Task: estimate the r²SCAN result for BeCrCm3S7 (space group P63).
Answer: energy above the ground-state hull 32 meV/atom, cohesive energy of the solid 5.09 eV per atom, density ρ 6.84 g/cm3, net magnetic moment 0.00 μB per formula unit and E_form (SOC) -1.794 eV per atom

Q: What does r2SCAN+U+rVV10 give for cesium lead chromium bromide (Cs₂PbCrBr₆) (space group I4/mmm, tetragonal)?
A: The energy above the ground-state hull is 34 meV/atom, the density ρ is 4.77 g/cm3 and the E_form (SOC) is -1.412 eV per atom.

Q: What does r2SCAN+rVV10 give for Cs2AsS5 (space group P-1)?
A: The energy above the ground-state hull is 0.0 meV/atom, the cohesive energy of the solid is 3.27 eV per atom and the density ρ is 3.31 g/cm3.

Q: What does r2SCAN+rVV10 give for cesium gadolinium thulium sulfide (Cs₂GdTmS₄) (space group P3̄m1, trigonal) (remark: 4f levels left out)?
A: The energy above the ground-state hull is 3 meV/atom, the density ρ is 5.26 g/cm3 and the net magnetic moment excluding Tm 4f moments is 0.00 μB per formula unit.

Q: What does r2SCAN+rVV10 give for Ba₃SnTeS₄ (space group Cmcm, orthorhombic)?
A: The energy above the ground-state hull is 10 meV/atom, the cohesive energy of the solid is 4.57 eV per atom, the density ρ is 4.66 g/cm3 and the E_form (SOC) is -1.793 eV per atom.

Q: What does r2SCAN+rVV10 give for CuSH (space group P2₁, monoclinic)?
A: The energy above the ground-state hull is 34 meV/atom, the cohesive energy of the solid is 3.35 eV per atom and the density ρ is 3.79 g/cm3.

Q: What does r2SCAN+rVV10 give for lead protactinium uranium sulfide (PbPaUS₆) (space group P3̄1c, trigonal)?
A: The energy above the ground-state hull is 63 meV/atom, the cohesive energy of the solid is 5.22 eV per atom, the density ρ is 5.85 g/cm3 and the E_form (SOC) is -1.380 eV per atom.

Task: estimate the r²SCAN result for SrTaO2N (space group Cc).
Answer: energy above the ground-state hull 0.0 meV/atom, cohesive energy of the solid 6.72 eV per atom, density ρ 7.96 g/cm3 and E_form (SOC) -2.675 eV per atom

Q: What does r2SCAN+rVV10 give for francium copper bromide (FrCuBr₂) (space group P4₂/m, tetragonal)?
A: The energy above the ground-state hull is 75 meV/atom, the density ρ is 4.12 g/cm3 and the E_form (SOC) is -1.108 eV per atom.

Q: What does r²SCAN give for bismuth scandium niobium oxide (BiSc₂NbO₈) (space group Cmmm, orthorhombic)?
A: The energy above the ground-state hull is 66 meV/atom, the cohesive energy of the solid is 5.99 eV per atom, the density ρ is 5.82 g/cm3 and the E_form (SOC) is -2.657 eV per atom.

Q: What does r2SCAN+U give for titanium oxide (Ti₁₁O₁₄) (space group P1̄, triclinic)?
A: The energy above the ground-state hull is 43 meV/atom and the density ρ is 4.74 g/cm3.

Task: estimate the r2SCAN+U result for francium iron fluoride (FrFeF₃) (space group C2/m, monoclinic).
Answer: energy above the ground-state hull 0.0 meV/atom, density ρ 6.26 g/cm3 and E_form (SOC) -2.709 eV per atom

Task: estimate the r2SCAN+rVV10 result for potassium barium protactinium selenide (K₃Ba₂PaSe₆) (space group C2/m, monoclinic).
Answer: energy above the ground-state hull 0.0 meV/atom, cohesive energy of the solid 4.41 eV per atom, density ρ 4.55 g/cm3 and E_form (SOC) -1.891 eV per atom

Q: What does r²SCAN give for YbMgNiH4 (space group P213)?
A: The energy above the ground-state hull is 24 meV/atom, the cohesive energy of the solid is 2.99 eV per atom, the density ρ is 5.99 g/cm3 and the E_form (SOC) is -0.451 eV per atom.

Task: estimate the r2SCAN+rVV10 result for C₆H₆S₆ (space group P2₁/c, monoclinic).
Answer: energy above the ground-state hull 220 meV/atom, cohesive energy of the solid 4.26 eV per atom and density ρ 1.89 g/cm3

Task: estimate the r2SCAN+rVV10 result for Cs3I2F (space group Cmcm).
Answer: energy above the ground-state hull 40 meV/atom, cohesive energy of the solid 3.16 eV per atom, density ρ 4.19 g/cm3 and E_form (SOC) -2.127 eV per atom

Q: What does r²SCAN give for YTaON₂ (space group P1̄, triclinic)?
A: The energy above the ground-state hull is 14 meV/atom, the cohesive energy of the solid is 7.13 eV per atom, the density ρ is 8.46 g/cm3 and the E_form (SOC) is -2.232 eV per atom.